Computed values

[HSE06+D3] Sn(NH2)F (P21/m): total magnetic moment per atom = 0.00 μB/atom
[DFT-LDA] cubic aluminum arsenide: modulus of rigidity (Hill average) = 40.76 GPa, Young's modulus (Voigt–Reuss–Hill average) = 103.6 GPa, second-order elastic constant C11 = 111.9 GPa, second-order elastic constant C12 = 57.09 GPa, second-order elastic constant C44 = 53.22 GPa [measured: shear modulus = 42.4 GPa, Young's modulus = 116 GPa, C11 = 119.3 GPa (zinc blende, 300 K), C12 = 57.2 GPa (zinc blende, 300 K), C44 = 57 GPa (zincblende, 298 K)]
[SevenNet-0+D3(BJ) (machine-learned potential)] hexagonal tungsten disulfide (#194), isolated sheet, 3-layer-thick film: cleavage energy = 0.53 J/m²
[MACE-MPA-0 (machine-learned potential)] gamma-MoC (P-6m2): average volume per atom = 10.3 A^3/atom
[DFT-LDA] CaPd2P2 (Fmmm): average volume per atom = 15.9 A^3/atom
[r2SCAN+rVV10] brannerite-type Ti2UO6: D_calc = 6.40 g/cm^3, energy above the convex hull of competing phases = -3 meV per atom, cohesive energy E_c = 7.15 eV atom⁻¹ [measured: density = 6.35 g/cm³ (brannerite, single crystal)]
[PBE+D3(BJ)] tsumoite (bismuth monotelluride), V_{Bi}⁰ defect (site 2 of 3), 36-site supercell: average outward movement of the atoms coordinating the defect site = -0.066 Å, displacement d_max of the most displaced host atom = 0.215 Å
[PW91] tetragonal Zn4Na4SiCSe2 (#107) (remark: doubtful: it includes the strain energy of another functional's geometry): formation energy referenced to the P4mm phases of Na2Zn2CSe and Na2Zn2SiSe = -8.000 meV per atom